Ba6Co5NbO17 [R3m] by r2SCAN+U => density ρ 6.15 g cm⁻³
Mn2NaO4 [C2/m] by PBE => density ρ 4.16 g cm⁻³, formation energy ΔEcp relative to the most competing phases 50 meV atom⁻¹, cohesive energy Ec 4.75 eV/atom, total DOS at the Fermi energy 0.13 per eV per atom
Ag2CsF7 [Cmce] by r2SCAN => density ρ 4.89 g cm⁻³, formation energy ΔEcp relative to the most competing phases 93 meV atom⁻¹, cohesive energy Ec 2.79 eV/atom
BaSb2 [P21/m] by r2SCAN => density ρ 5.82 g cm⁻³, formation energy ΔEcp relative to the most competing phases -2 meV atom⁻¹, cohesive energy Ec 3.27 eV/atom, total DOS at the Fermi energy 0.067 per eV per atom
cuprite-type Ag2O by r2SCAN+rVV10 => density ρ 7.28 g cm⁻³, formation energy ΔEcp relative to the most competing phases 29 meV atom⁻¹, cohesive energy Ec 3.19 eV/atom [experimental value: density = 7.1 g/cm³ (293 to 298 K), cohesive energy = 2.92 eV per atom (heats of formation)]
MoOBr3 [P42nm] by r2SCAN+rVV10 => density ρ 4.61 g cm⁻³, formation energy ΔEcp relative to the most competing phases -33 meV atom⁻¹, cohesive energy Ec 3.74 eV/atom
CsI3Ti [P63/mmc] by r2SCAN+rVV10 => density ρ 4.80 g cm⁻³, formation energy ΔEcp relative to the most competing phases -38 meV atom⁻¹, cohesive energy Ec 3.32 eV/atom
9R-BaMnO3 by r2SCAN+rVV10 => density ρ 6.28 g cm⁻³, cohesive energy Ec 5.55 eV/atom [experimental value: BaMnO3 (β, hexagonal, P63/mmc): density = 6.11 g/cm³ (X-ray density)]
BIr4K2P3 [P4mm] by PBEsol => density ρ 8.28 g cm⁻³, total DOS at the Fermi energy 0.52 per eV per atom
MnO3Sr [C2/m] by r2SCAN => density ρ 5.49 g cm⁻³, formation energy ΔEcp relative to the most competing phases 14 meV atom⁻¹, cohesive energy Ec 5.33 eV/atom
Ir2LiO6 [C2/c] by r2SCAN => density ρ 6.93 g cm⁻³, cohesive energy Ec 4.54 eV/atom, total DOS at the Fermi energy 0.31 per eV per atom
Ba(OH)2·H2O [Cm] by r2SCAN => density ρ 3.85 g cm⁻³, formation energy ΔEcp relative to the most competing phases 34 meV atom⁻¹, cohesive energy Ec 4.07 eV/atom [experimental value: Ba(OH)2(H2O) (phase not stated): density = 3.743 g/cm³ (298 K)]
Rb2BaCl4 [I-42d] by PBE => density ρ 3.27 g cm⁻³, formation energy ΔEcp relative to the most competing phases 27 meV atom⁻¹, cohesive energy Ec 3.54 eV/atom
NbP3 [Pnma] by r2SCAN => density ρ 4.35 g cm⁻³, formation energy ΔEcp relative to the most competing phases 198 meV atom⁻¹, cohesive energy Ec 4.53 eV/atom, total DOS at the Fermi energy 0.17 per eV per atom
CaHBr [P4/nmm] by r2SCAN+rVV10 => density ρ 3.47 g cm⁻³, formation energy ΔEcp relative to the most competing phases -42 meV atom⁻¹, cohesive energy Ec 3.56 eV/atom [experimental value: density = 3.41 g/cm³ (PbFCl type)]
Cu2EuO4Tl [P2/m] by r2SCAN => density ρ 7.12 g cm⁻³, formation energy ΔEcp relative to the most competing phases 99 meV atom⁻¹, cohesive energy Ec 4.32 eV/atom, total DOS at the Fermi energy 0.11 per eV per atom